When Fe7Co in P2/m is calculated with DFT (r2SCAN), the stiffness coefficient c11 is 298 GPa, the stiffness coefficient c12 is 115 GPa, the stiffness coefficient c13 is 119 GPa, the stiffness coefficient c22 is 303 GPa, the stiffness coefficient c23 is 138 GPa and the stiffness coefficient c33 is 304 GPa. When ordered AgTe0.5S1.5 in Cc is calculated with DFT (r2SCAN), the stiffness coefficient c11 is 55.8 GPa, the stiffness coefficient c12 is 29.3 GPa, the stiffness coefficient c13 is 16.8 GPa, the stiffness coefficient c22 is 62.3 GPa, the stiffness coefficient c23 is 23.3 GPa and the stiffness coefficient c33 is 38.9 GPa. When Sn2PtIr in Pmma is calculated with DFT (r2SCAN), the stiffness coefficient c11 is 307 GPa, the stiffness coefficient c12 is 109 GPa, the stiffness coefficient c13 is 110 GPa, the stiffness coefficient c22 is 202 GPa, the stiffness coefficient c23 is 141 GPa and the stiffness coefficient c33 is 200 GPa. When Ti2Fe in Cmcm is calculated with DFT (r2SCAN), the stiffness coefficient c11 is 179 GPa, the stiffness coefficient c12 is 63.0 GPa, the stiffness coefficient c13 is 48.2 GPa, the stiffness coefficient c22 is 224 GPa, the stiffness coefficient c23 is 87.0 GPa and the stiffness coefficient c33 is 231 GPa.